Na3Sr3P2Sb (space group P-62m)
functional: DFT-PBEsol
volume: 26.6 Å³/atom

Ca2BiO4 (space group Pbam), (111) surface
functional: DFT-r2SCAN
surface energy: 0.69 J/m2